With hybrid DFT (HSE06), we obtain for a (100) slab of monoclinic TiAl$_6$ (C2/m) (film thickness 4.7 Å) (remark: doubtful: it includes the strain energy of another functional's geometry) a surface energy of 0.96 J/m2.

With DFT (r2SCAN), we obtain for orthorhombic Ta$_2$Nb$_3$Al (Cmmm) a states at the Fermi level per eV per atom of its element (Ta 5d) of 1.01, a states at the Fermi level per eV per atom of its element (Nb 4d) of 0.96 and a states at the Fermi level per eV per atom of its element (Al 3p) of 0.37.

With r²SCAN+rVV10, we obtain for the interchange of one As atom and one In atom in wurtzite indium(III) arsenide (charge: 0) an energy to exchange two nearby atoms of 2.81 eV.

With r²SCAN+rVV10 with HSE06 band edges, we obtain for interstitial hydrogen ($\mathrm{H_{i}}$) in monoclinic palladium selenite (PdSeO$_3$) (C2/m) (remark: further charges may be stable) a unpaired electrons (charge +1) of 0.00 and a unpaired electrons (charge 0) of 1.